HSE06 + spin-orbit coupling run on trigonal AlIn2F9 in P321, #150, mobile electrons finished: thermoelectric power at room temperature and a carrier density of 1e+18 cm⁻³ = -408 μV/K, thermoelectric power at room temperature and a carrier density of 1e+19 cm⁻³ = -217 μV/K, thermoelectric power at room temperature and a carrier density of 1e+20 cm⁻³ = -71 μV/K
DFT-r2SCAN run on Ti2MoBi in P4/mmm, Ta substituting for Ti, 1 in 16 (remark: doubtful: it includes the strain energy of another functional's geometry) finished: ΔE_sub = 0.77 eV
DFT-r2SCAN run on tetragonal Sn2ZnAuBa in I-4m2, #119 finished: calculated band-gap energy = 0.00 eV
DFT-r2SCAN run on Ba2Pd6SiSb in R-3m finished: barium 5p occupation number per atom = 6.0, EF-referenced center of mass of the occupied Ba 5p partial DOS = -13.83 eV, palladium 4d occupation number per atom = 9.5, EF-referenced center of mass of the occupied Pd 4d partial DOS = -2.97 eV, silicon 3p occupation number per atom = 2.9, EF-referenced center of mass of the occupied Si 3p partial DOS = -3.59 eV